DFT results

| formula | symmetry | theory | result |
|---|---|---|---|
| Ca2SnSr | Cmcm, orthorhombic | r2SCAN | strontium electric field gradient (EFG) asymmetry parameter 0.36; calcium electric field gradient (EFG) asymmetry parameter 0.45 |
| Mg4TaPt5 | P4/mmm | r2SCAN | tantalum electric field gradient (EFG) asymmetry parameter 0.00 |
| Pt2RhTa | P4/mmm, tetragonal | r2SCAN | tantalum electric field gradient (EFG) asymmetry parameter 0.00; electric field gradient Vzz at Rh -4.71 ×10²¹ V/m²; rhodium electric field gradient (EFG) asymmetry parameter 0.00 |
| IrRe | P-6m2, hexagonal | r2SCAN | rhenium electric field gradient (EFG) asymmetry parameter 0.00 |